Simulation summary

MgGa2Ge [P4/mmm] was studied in DFT-r2SCAN, where its energy above the ground-state hull equals 171 meV atom⁻¹, its E_coh equals 2.78 eV/atom, its DOS at the Fermi level equals 0.37 per eV per atom, its bare linear specific-heat coefficient γ_b equals 3.52 mJ/(mol K²) and its mass density equals 5.43 g/cc.

Within DFT-r2SCAN, Mg2CoNiGe2 [Ibam] is found to have an energy above the ground-state hull of 7 meV atom⁻¹, an E_coh of 3.71 eV/atom, a DOS at the Fermi level of 0.44 per eV per atom, a bare linear specific-heat coefficient γ_b of 6.24 mJ/(mol K²) and a mass density of 5.56 g/cc.

Ba6RhPd2 [Pnnm] was studied in DFT-r2SCAN, where its energy above the ground-state hull equals 11 meV atom⁻¹, its E_coh equals 3.24 eV/atom, its DOS at the Fermi level equals 0.63 per eV per atom, its bare linear specific-heat coefficient γ_b equals 13.32 mJ/(mol K²) and its mass density equals 4.77 g/cc.

Within DFT-r2SCAN, Y2AgAu3Ga4 [P-4m2] is found to have an energy above the ground-state hull of 19 meV atom⁻¹, an E_coh of 3.89 eV/atom, a DOS at the Fermi level of 0.43 per eV per atom, a bare linear specific-heat coefficient γ_b of 10.2 mJ/(mol K²), a mass density of 9.82 g/cc and a formation energy with SOC of -0.636 eV/atom.

TiBe12 [I4/mmm] was studied in DFT-r2SCAN, where its energy above the ground-state hull equals 0.0 meV atom⁻¹, its E_coh equals 4.02 eV/atom, its DOS at the Fermi level equals 0.22 per eV per atom, its bare linear specific-heat coefficient γ_b equals 6.6 mJ/(mol K²) and its mass density equals 2.33 g/cc. Experiment gives it a density of 2.288 g/cm³ (X-ray density).

Within r²SCAN+U, Pu2F5 [Ibam] is found to have an energy above the ground-state hull of 16 meV atom⁻¹, a DOS at the Fermi level of 1.27 per eV per atom, a bare linear specific-heat coefficient γ_b of 20.93 mJ/(mol K²), a mass density of 10.07 g/cc and a DOS at E_F with SOC of 1.25 per eV per atom.

Within DFT-r2SCAN, LaRhSi [P2_13] is found to have an energy above the ground-state hull of 0.0 meV atom⁻¹, an E_coh of 5.73 eV/atom, a DOS at the Fermi level of 0.31 per eV per atom, a bare linear specific-heat coefficient γ_b of 2.16 mJ/(mol K²) and a mass density of 6.86 g/cc.

SnNbTe2 [P-6m2] was studied in r²SCAN+rVV10, where its energy above the ground-state hull equals 115 meV atom⁻¹, its E_coh equals 4.15 eV/atom, its DOS at the Fermi level equals 0.58 per eV per atom, its bare linear specific-heat coefficient γ_b equals 5.44 mJ/(mol K²), its mass density equals 6.88 g/cc and its formation energy with SOC equals -0.332 eV/atom.

Pd2Cu5Ag [I4/mmm] was studied in DFT-r2SCAN, where its energy above the ground-state hull equals 52 meV atom⁻¹, its E_coh equals 3.86 eV/atom, its DOS at the Fermi level equals 0.31 per eV per atom, its bare linear specific-heat coefficient γ_b equals 5.92 mJ/(mol K²) and its mass density equals 10.09 g/cc.

Within DFT-r2SCAN, WPt2Au [P4/mmm] is found to have an energy above the ground-state hull of 49 meV atom⁻¹, an E_coh of 5.90 eV/atom, a DOS at the Fermi level of 0.48 per eV per atom, a bare linear specific-heat coefficient γ_b of 4.56 mJ/(mol K²), a mass density of 20.14 g/cc and a formation energy with SOC of -0.193 eV/atom.

TiTaAlC [P-3m1] was studied in DFT-r2SCAN, where its energy above the ground-state hull equals 30 meV atom⁻¹, its E_coh equals 6.66 eV/atom, its DOS at the Fermi level equals 0.24 per eV per atom, its bare linear specific-heat coefficient γ_b equals 2.28 mJ/(mol K²), its mass density equals 7.90 g/cc and its formation energy with SOC equals -0.705 eV/atom.

Within DFT-r2SCAN, PaPuS3 [Pnma] is found to have an energy above the ground-state hull of 0.0 meV atom⁻¹, an E_coh of 5.76 eV/atom, a DOS at the Fermi level of 0.43 per eV per atom, a bare linear specific-heat coefficient γ_b of 5.05 mJ/(mol K²), a mass density of 8.44 g/cc and a formation energy with SOC of -2.041 eV/atom.

Within DFT-r2SCAN, Mg8Ir2Cu [C2/m] is found to have an energy above the ground-state hull of 71 meV atom⁻¹, an E_coh of 3.11 eV/atom, a DOS at the Fermi level of 0.34 per eV per atom, a bare linear specific-heat coefficient γ_b of 8.9 mJ/(mol K²), a mass density of 5.46 g/cc and a formation energy with SOC of -0.205 eV/atom.

La3ZnIn2 [P-3m1] was studied in DFT-r2SCAN, where its energy above the ground-state hull equals 30 meV atom⁻¹, its E_coh equals 3.54 eV/atom, its DOS at the Fermi level equals 0.89 per eV per atom, its bare linear specific-heat coefficient γ_b equals 12.54 mJ/(mol K²) and its mass density equals 6.60 g/cc.

ordered Zr0.25Ti0.75Ir [P4/mmm] was studied in DFT-r2SCAN, where its energy above the ground-state hull equals 42 meV atom⁻¹, its E_coh equals 6.97 eV/atom, its DOS at the Fermi level equals 0.50 per eV per atom, its bare linear specific-heat coefficient γ_b equals 2.38 mJ/(mol K²), its mass density equals 13.33 g/cc and its formation energy with SOC equals -0.927 eV/atom.

Ga2SnSb [I-42d] was studied in r²SCAN+rVV10, where its energy above the ground-state hull equals 100 meV atom⁻¹, its E_coh equals 3.08 eV/atom, its DOS at the Fermi level equals 0.52 per eV per atom, its bare linear specific-heat coefficient γ_b equals 4.88 mJ/(mol K²), its mass density equals 5.52 g/cc and its formation energy with SOC equals -0.009 eV/atom.

Ni3Ti(PO4)4 [Pm] was studied in r²SCAN+U, where its energy above the ground-state hull equals 96 meV atom⁻¹, its DOS at the Fermi level equals 0.09 per eV per atom, its bare linear specific-heat coefficient γ_b equals 4.8 mJ/(mol K²) and its mass density equals 3.81 g/cc.

TaRh6In5 [Cmmm] was studied in DFT-r2SCAN, where its energy above the ground-state hull equals 3 meV atom⁻¹, its E_coh equals 4.92 eV/atom, its DOS at the Fermi level equals 0.35 per eV per atom, its bare linear specific-heat coefficient γ_b equals 9.7 mJ/(mol K²), its mass density equals 11.59 g/cc and its formation energy with SOC equals -0.535 eV/atom.

Within DFT-r2SCAN, Ca3Ni7Zn2 [R-3m] is found to have an energy above the ground-state hull of 0.0 meV atom⁻¹, an E_coh of 3.68 eV/atom, a DOS at the Fermi level of 0.72 per eV per atom, a bare linear specific-heat coefficient γ_b of 20.4 mJ/(mol K²) and a mass density of 6.20 g/cc.

BiGeTe3 [C2/m] was studied in r²SCAN+rVV10, where its energy above the ground-state hull equals 86 meV atom⁻¹, its E_coh equals 2.93 eV/atom, its DOS at the Fermi level equals 0.05 per eV per atom, its bare linear specific-heat coefficient γ_b equals 0.60 mJ/(mol K²), its mass density equals 6.87 g/cc and its formation energy with SOC equals -0.067 eV/atom.

Within DFT-r2SCAN, HfPdGa2 [Cmcm] is found to have an energy above the ground-state hull of 16 meV atom⁻¹, an E_coh of 4.66 eV/atom, a DOS at the Fermi level of 0.42 per eV per atom, a bare linear specific-heat coefficient γ_b of 4.00 mJ/(mol K²), a mass density of 10.71 g/cc and a formation energy with SOC of -0.626 eV/atom.

Ta2WMo6 [C2/m] was studied in DFT-r2SCAN, where its energy above the ground-state hull equals 28 meV atom⁻¹, its E_coh equals 6.51 eV/atom, its DOS at the Fermi level equals 0.46 per eV per atom, its bare linear specific-heat coefficient γ_b equals 9.72 mJ/(mol K²), its mass density equals 12.84 g/cc and its formation energy with SOC equals -0.101 eV/atom.

Zr2CP [P6_3/mmc] was studied in DFT-r2SCAN, where its energy above the ground-state hull equals 38 meV atom⁻¹, its E_coh equals 6.84 eV/atom, its DOS at the Fermi level equals 0.42 per eV per atom, its bare linear specific-heat coefficient γ_b equals 3.96 mJ/(mol K²) and its mass density equals 5.91 g/cc.

Within DFT-r2SCAN, YMg3Pd4 [P4/mmm] is found to have an energy above the ground-state hull of 24 meV atom⁻¹, an E_coh of 3.95 eV/atom, a DOS at the Fermi level of 0.31 per eV per atom, a bare linear specific-heat coefficient γ_b of 5.92 mJ/(mol K²) and a mass density of 7.05 g/cc.

Within DFT-r2SCAN, Ba2CaAlGe2 [Ibam] is found to have an energy above the ground-state hull of 69 meV atom⁻¹, an E_coh of 3.50 eV/atom, a DOS at the Fermi level of 0.47 per eV per atom, a bare linear specific-heat coefficient γ_b of 6.66 mJ/(mol K²) and a mass density of 4.43 g/cc.

Y3Pd4Sn [Pm] was studied in DFT-r2SCAN, where its energy above the ground-state hull equals 86 meV atom⁻¹, its E_coh equals 4.87 eV/atom, its DOS at the Fermi level equals 0.52 per eV per atom, its bare linear specific-heat coefficient γ_b equals 9.92 mJ/(mol K²), its mass density equals 7.97 g/cc and its formation energy with SOC equals -0.863 eV/atom.

Within DFT-r2SCAN, La2Zn4In3Al [P-4m2] is found to have an energy above the ground-state hull of 44 meV atom⁻¹, an E_coh of 2.92 eV/atom, a DOS at the Fermi level of 0.31 per eV per atom, a bare linear specific-heat coefficient γ_b of 7.3 mJ/(mol K²) and a mass density of 6.84 g/cc.

NbMo3Mn8 [P3m1] was studied in DFT-r2SCAN, where its energy above the ground-state hull equals 86 meV atom⁻¹, its E_coh equals 4.04 eV/atom, its DOS at the Fermi level equals 0.53 per eV per atom, its bare linear specific-heat coefficient γ_b equals 15.1 mJ/(mol K²) and its mass density equals 8.16 g/cc.

Ca2IrZn3Ga4 [P-4m2] was studied in DFT-r2SCAN, where its energy above the ground-state hull equals 65 meV atom⁻¹, its E_coh equals 3.14 eV/atom, its DOS at the Fermi level equals 0.38 per eV per atom, its bare linear specific-heat coefficient γ_b equals 8.9 mJ/(mol K²), its mass density equals 6.71 g/cc and its formation energy with SOC equals -0.433 eV/atom.

Within DFT-r2SCAN, La8NiSn2 [C2/m] is found to have an energy above the ground-state hull of 34 meV atom⁻¹, an E_coh of 4.31 eV/atom, a DOS at the Fermi level of 0.84 per eV per atom, a bare linear specific-heat coefficient γ_b of 21.8 mJ/(mol K²), a mass density of 6.81 g/cc and a formation energy with SOC of -0.435 eV/atom.

IrVO5 [C2/c] was studied in DFT-r2SCAN, where its energy above the ground-state hull equals 65 meV atom⁻¹, its E_coh equals 5.30 eV/atom, its DOS at the Fermi level equals 0.11 per eV per atom, its bare linear specific-heat coefficient γ_b equals 1.82 mJ/(mol K²), its mass density equals 5.85 g/cc and its formation energy with SOC equals -1.604 eV/atom.

Within r²SCAN+rVV10, Sc4BiSbTe2 [P2/m] is found to have an energy above the ground-state hull of 38 meV atom⁻¹, an E_coh of 4.57 eV/atom, a DOS at the Fermi level of 0.54 per eV per atom, a bare linear specific-heat coefficient γ_b of 10.24 mJ/(mol K²), a mass density of 6.21 g/cc and a formation energy with SOC of -1.159 eV/atom.